{"compound": "NiAu2Sb6 (nickel gold antimonide)", "space_group": "P-31m, trigonal", "method": "r2SCAN+rVV10", "unscreened plasma energy of free electrons [eV]": 4.80, "least unscreened plasma energy over polarisations [eV]": 4.63, "lowest plasmon [eV]": 15.79, "plasmonic quality −ε1/ε2 at 633 nm": 0.60, "sunlight absorbed by an opaque piece [%]": 28, "daylight through a 10 nm film [%]": 17}
{"compound": "intermetallic LaHfPd2", "space_group": "P4/mmm, tetragonal", "method": "r2SCAN", "unscreened plasma energy of free electrons [eV]": 4.98, "least unscreened plasma energy over polarisations [eV]": 3.76, "lowest plasmon [eV]": 11.55, "plasmonic quality −ε1/ε2 at 633 nm": 0.24, "sunlight absorbed by an opaque piece [%]": 42, "daylight through a 10 nm film [%]": 35}
{"compound": "intermetallic Ta5Au", "space_group": "Cmmm, orthorhombic", "method": "r2SCAN", "unscreened plasma energy of free electrons [eV]": 4.85, "least unscreened plasma energy over polarisations [eV]": 4.38, "lowest plasmon [eV]": 21.18, "plasmonic quality −ε1/ε2 at 633 nm": 0.23, "sunlight absorbed by an opaque piece [%]": 36, "daylight through a 10 nm film [%]": 22}
{"compound": "intermetallic MgNbRu2", "space_group": "P4/mmm, tetragonal", "method": "r2SCAN", "unscreened plasma energy of free electrons [eV]": 5.24, "least unscreened plasma energy over polarisations [eV]": 4.30, "lowest plasmon [eV]": 13.90, "sunlight absorbed by an opaque piece [%]": 44, "daylight through a 10 nm film [%]": 15, "width of hyperbolic range [eV]": 0.00}
{"compound": "ScPd4Sb (scandium palladium antimonide)", "space_group": "C2/m, monoclinic", "method": "r2SCAN", "unscreened plasma energy of free electrons [eV]": 4.72, "least unscreened plasma energy over polarisations [eV]": 4.06, "lowest plasmon [eV]": 11.67, "sunlight absorbed by an opaque piece [%]": 46, "daylight through a 10 nm film [%]": 29, "width of hyperbolic range [eV]": 0.00}
{"compound": "Mg8Ag2Au", "space_group": "C2/m", "method": "r2SCAN", "unscreened plasma energy of free electrons [eV]": 6.31, "least unscreened plasma energy over polarisations [eV]": 5.52, "lowest plasmon [eV]": 9.81, "plasmonic quality −ε1/ε2 at 633 nm": 1.2, "sunlight absorbed by an opaque piece [%]": 20, "daylight through a 10 nm film [%]": 22}
{"compound": "intermetallic La3Pt8Au", "space_group": "R3m, rhombohedral", "method": "r2SCAN", "unscreened plasma energy of free electrons [eV]": 3.45, "least unscreened plasma energy over polarisations [eV]": 3.40, "sunlight absorbed by an opaque piece [%]": 44, "daylight through a 10 nm film [%]": 21, "width of hyperbolic range [eV]": 0.00, "mean interband ε2 from 800 to 2500 nm": 33}
{"compound": "intermetallic Mg2Pd2CuZn5", "space_group": "P4/mbm, tetragonal", "method": "r2SCAN", "unscreened plasma energy of free electrons [eV]": 5.71, "least unscreened plasma energy over polarisations [eV]": 5.44, "lowest plasmon [eV]": 11.56, "plasmonic quality −ε1/ε2 at 633 nm": 1.7, "sunlight absorbed by an opaque piece [%]": 21, "daylight through a 10 nm film [%]": 30}
{"compound": "MoCr", "space_group": "Pm-3m", "method": "r2SCAN", "unscreened plasma energy of free electrons [eV]": 6.50, "lowest plasmon [eV]": 10.98, "sunlight absorbed by an opaque piece [%]": 37, "daylight through a 10 nm film [%]": 12, "mean interband ε2 from 800 to 2500 nm": 30}
{"compound": "intermetallic MgZr6Bi", "space_group": "Amm2, orthorhombic", "method": "r2SCAN", "unscreened plasma energy of free electrons [eV]": 2.33, "least unscreened plasma energy over polarisations [eV]": 1.92, "lowest plasmon [eV]": 15.70, "plasmonic quality −ε1/ε2 at 633 nm": 0.11, "sunlight absorbed by an opaque piece [%]": 38, "daylight through a 10 nm film [%]": 20}
{"compound": "intermetallic Sc4IrZn3", "space_group": "P4/mmm, tetragonal", "method": "r2SCAN", "unscreened plasma energy of free electrons [eV]": 4.52, "least unscreened plasma energy over polarisations [eV]": 4.22, "lowest plasmon [eV]": 13.25, "plasmonic quality −ε1/ε2 at 633 nm": 0.11, "sunlight absorbed by an opaque piece [%]": 47, "daylight through a 10 nm film [%]": 32}
{"compound": "PdTe4", "space_group": "Pmna", "method": "r2SCAN+rVV10", "unscreened plasma energy of free electrons [eV]": 3.00, "least unscreened plasma energy over polarisations [eV]": 2.35, "lowest plasmon [eV]": 17.46, "plasmonic quality −ε1/ε2 at 633 nm": 0.34, "sunlight absorbed by an opaque piece [%]": 37, "daylight through a 10 nm film [%]": 17}